## Nb3Mo2Tc3 (space group Pmmm)
r2SCAN results
cell volume V (Z = 1): 127.3 Å³

## LaCu2Si3 (space group P6/mmm)
HSEsol results
cell volume V: 94.95 Å³
number of formula units Z: 1

## VTi2SiC4 (space group P3m1)
r2SCAN results
cell volume V (Z = 1): 95.51 Å³
volume per atom: 11.94 Å³

## In4AlGaSe3S3 (space group Cm)
PBE+D3(BJ) results
cell volume V: 567.5 Å³
number of atoms in the cell: 24

## PbPr3Te2 (space group Immm)
r²SCAN+rVV10 results
cell volume V (12 atoms): 400.1 Å³
volume per atom: 33.34 Å³

## TiWSi4 (space group P4/nmm)
r2SCAN results
cell volume V (Z = 2): 164.7 Å³

## LiCN (space group Pnma)
PET-OMAD-S (machine-learned potential) results
cell volume V (Z = 4): 203.1 Å³

## CaMgBiI (space group R-3m)
r²SCAN+D3(BJ) results
cell volume V (hexagonal axes, 24 atoms): 817.4 Å³

## C2H3HgClN (space group P2_1/m)
rev-vdW-DF2 results
cell volume V (16 atoms): 212.1 Å³

## Ge2Sb4Te5 (space group R-3m)
PBE results
cell volume V (hexagonal axes, 33 atoms): 1023 Å³
volume per atom: 31.01 Å³

## KB6 (space group Pm-3m)
vdW-DF2 results
cell volume V (Z = 1): 75.95 Å³

## Mo5Sn (space group P2/m)
r2SCAN results
cell volume V: 97.88 Å³
number of atoms in the cell: 6

## Ni6AlSi (space group P4/mmm)
r2SCAN results
cell volume V (8 atoms): 85.44 Å³

## Mo3ReS8 (space group Pmm2)
PBE+D3(BJ) results
cell volume V (12 atoms): 205.4 Å³
volume per atom: 17.12 Å³

## La4N2S3 (space group C2/c)
PBEsol results
cell volume V (36 atoms): 820.7 Å³

## Mo2Co (space group I4/mcm)
SevenNet-0 (machine-learned potential) results
cell volume V: 170.5 Å³
number of atoms in the cell: 12
volume per atom: 14.21 Å³

## A15 Cr3Pt (space group Pm-3n)
PBEsol results
cell volume V: 98.39 Å³
number of atoms in the cell: 8

## MgZnO2 (space group Cm)
PBEsol results
cell volume V: 284.1 Å³
number of formula units Z: 6

## KBa2Pt (space group P-3m1)
r²SCAN+rVV10 results
cell volume V (4 atoms): 205.9 Å³
volume per atom: 51.47 Å³

## Cd4Se3S (space group P-43m)
revPBE results
cell volume V: 235.7 Å³
number of atoms in the cell: 8
volume per atom: 29.46 Å³

## Y4As2Te3 (space group P-43m)
PET-MAD-S 1.6 (machine-learned potential) results
cell volume V: 338.2 Å³
number of formula units Z: 1

## Mg4NbPd5 (space group P4/mmm)
PBEsol results
cell volume V: 155.3 Å³
number of atoms in the cell: 10

## Mg2Zn2SnSiO8 (space group Imm2)
rigid-ion Morse (force field) results
cell volume V: 297.5 Å³
number of formula units Z: 2

## ZrAl5C6 (space group C2/m)
r2SCAN results
cell volume V: 247.1 Å³
number of atoms in the cell: 24